Q: What does DFT-r2SCAN give for Ta13.9Zr9Y7.8Hf1.6O67.7 glass (remark: a learned potential made the glass)?
A: The DC dielectric constant is 20.420.

Q: What does DFT-PBEsol give for the Sc-Au-Ag compound ScAuAg in P4/mmm?
A: The N(E) within ~0.4 eV of EF is 0.373 states/eV per atom.

Task: estimate the DFT-r2SCAN result for terbium silver silicide (TbAg2Si2) in I4/mmm.
Answer: mean Bader charge on terbium atoms 1.63 e, mean Bader charge on silver atoms -0.37 e and mean Bader charge on silicon atoms -0.44 e

Task: estimate the DFT-r2SCAN result for scandium tin nitride (Sc10Sn4N3) in I4/mmm.
Answer: unscreened intraband plasma energy 2.56 eV, unscreened plasma energy (minimum over polarisation directions) 1.58 eV, lowest plasmon excitation energy 14.81 eV, solar absorptance at zero transmittance 54 %, visible light transmittance of a 10 nm film 34 % and spectral width of the indefinite-permittivity range 0.00 eV

Q: What does r2SCAN + spin-orbit coupling give for holes in barium calcium tungsten oxide (Ba2CaWO6) in C2/m?
A: The S at carrier concentration 1e+18 cm⁻³ and T = 900 K is 876 μV K⁻¹, the S at carrier concentration 1e+19 cm⁻³ and T = 900 K is 678 μV K⁻¹, the S at carrier concentration 1e+20 cm⁻³ and T = 900 K is 480 μV K⁻¹ and the S at carrier concentration 1e+21 cm⁻³ and T = 900 K is 281 μV K⁻¹.

Task: estimate the DFT-r2SCAN result for the (010) surface plane of Mg-In-Ga compound Mg2InGa4 in Imm2.
Answer: surface energy σ 0.68 J m-2

Q: What does r2SCAN + spin-orbit coupling give for n-type conduction in dysprosium cadmium germanide (Dy2CdGe2) in P4/mbm (remark: The undoped crystal's own electrons and holes change the coefficient by 10 μV/K or more up to 10²¹ per cm³ at 300 K, up to 10²¹ at 600 K and up to 10²¹ at 900 K, and the second set's often at heavier doping and lower temperature too. Those values, of which some even have their sign reversed, hang on the overlap, and on giving electrons and holes the same relaxation time. r2SCAN can close a real gap. In the DFT code and without spin-orbit coupling, HSE06 gives these bands no gap)?
A: The S at carrier concentration 1e+18 cm⁻³ and T = 600 K is 2 μV K⁻¹, the S at carrier concentration 1e+19 cm⁻³ and T = 600 K is 2 μV K⁻¹, the S at carrier concentration 1e+20 cm⁻³ and T = 600 K is 2 μV K⁻¹ and the S at carrier concentration 1e+21 cm⁻³ and T = 600 K is 4 μV K⁻¹.

Q: What does r2SCAN+rVV10 give for thallium silver copper bromide (TlAgCu2Br4) in I222?
A: The volume is 27.3 Å^3/atom.